Simulation summary

Within HSE06, Mg2Pd3Pb (C2/m) is found to have a cell volume of 205.3 Å³, a number of atoms in the cell of 12 and a volume per atom of 17.11 Å³. Within r2SCAN+rVV10, HfTaMoSe6 (C2) is found to have a cell volume of 2509 Å³ and a number of atoms in the cell of 108. Within PET-OMat-S (machine-learned potential), AgIn4I5 (R-3m) is found to have a cell volume (hexagonal axes, Z = 3) of 1197 Å³. Ni2CuIn (P4/mmm) was studied in vdW-DF3-opt2, where its cell volume equals 51.81 Å³ and its number of atoms in the cell equals 4. C16H24O6 (P-1) was studied in r2SCAN+rVV10, where its cell volume (46 atoms) equals 373.5 Å³ and its volume per atom equals 8.120 Å³. Within r²SCAN, InGa3AlP5 (R3m) is found to have a cell volume (hexagonal axes) of 641.0 Å³ and a number of atoms in the cell of 30. MgZnHg2SeTe3 (Aem2) was studied in HSE06, where its cell volume equals 1006 Å³ and its number of formula units Z equals 4. CoRh2Pt (I-4m2) was studied in PBEsol, where its cell volume (8 atoms) equals 105.9 Å³ and its volume per atom equals 13.24 Å³.